ordered Mg₀.₇₅Cd₀.₂₅Se [P-43m]
functional: r²SCAN
single-axis r.m.s. amplitude of vibration of Mg at 0 K: 6.1 pm
single-axis r.m.s. amplitude of vibration of Mg at 300 K: 12.3 pm
single-axis r.m.s. amplitude of vibration of Se at 0 K: 4.6 pm
single-axis r.m.s. amplitude of vibration of Se at 300 K: 11.4 pm
single-axis r.m.s. amplitude of vibration of Cd at 0 K: 4.6 pm
single-axis r.m.s. amplitude of vibration of Cd at 300 K: 13.1 pm